Computed values

Q: What does r2SCAN give for Ba3GeO5 (space group P-43m)?
A: The energy of formation is -2.67 eV/atom.

Q: What does r2SCAN+rVV10 give for Hf2S(0001) on a tetragonal GeO2(100) substrate?
A: The shortest distance across is 2.05 Å and the interface dipole is -1.21 eV.